DFT results

Calculations on CuB2S4O16 in P-1 (at 300 K) with r2SCAN yield a median speed (heat carriers along the worst direction) of 1.5 km/s.

Calculations on sodium manganese(III) oxide in Pmmn (calculated at 600 K) with r2SCAN+U yield a median speed (heat carriers along the worst direction) of 3.1 km/s and a median lifetime (heat carriers along the worst direction) of 4.7 ps.

With r2SCAN, we obtain for LiKSi2O5 in P2_1 (calculated at 300 K) a median speed (heat carriers along the best direction) of 2.2 km/s and a median lifetime (heat carriers along the best direction) of 1.5 ps.

Calculations on SnZrSeS3 in Pmn2_1 (calculated at 300 K) with r2SCAN+rVV10 yield a median speed (heat carriers along the best direction) of 2.8 km/s and a median lifetime (heat carriers along the best direction) of 8.1 ps.

Calculations on Pt2SrO6 in P-31m (calculated at 300 K) with r2SCAN yield a median speed (heat carriers along the best direction) of 1.9 km/s and a median lifetime (heat carriers along the best direction) of 10 ps.

Calculations on Bi2Pb2Te5 in P-3m1 (calculated at 300 K) with r2SCAN+rVV10 yield a median speed (heat carriers along the worst direction) of 0.60 km/s and a median lifetime (heat carriers along the worst direction) of 19 ps.

With r2SCAN, we obtain for matlockite-type samarium oxide chloride (calculated at 600 K) a median speed (heat carriers along the worst direction) of 1.5 km/s and a median lifetime (heat carriers along the worst direction) of 4.1 ps.

Calculations on AgLa2P2O in C2/m (calculated at 300 K) with r2SCAN yield a median speed (heat carriers along the worst direction) of 1.5 km/s and a median lifetime (heat carriers along the worst direction) of 13 ps.

Calculations on zirconium disulphide in R-3m (calculated at 300 K) with r2SCAN+rVV10 yield a median speed (heat carriers along the best direction) of 3.3 km/s and a median lifetime (heat carriers along the best direction) of 11 ps.

With r2SCAN+rVV10, we obtain for K2NiVS4 in Fddd (at 300 K) a median speed (heat carriers along the best direction) of 1.8 km/s and a median lifetime (heat carriers along the best direction) of 1.9 ps.

Calculations on BaPdP2O8 in C2/m (calculated at 300 K) with r2SCAN yield a median speed (heat carriers) of 2.7 km/s.

Calculations on VK2As2 in Ibam (calculated at 600 K) with r2SCAN+rVV10 yield a median speed (heat carriers along the worst direction) of 1.2 km/s and a median lifetime (heat carriers along the worst direction) of 2.7 ps.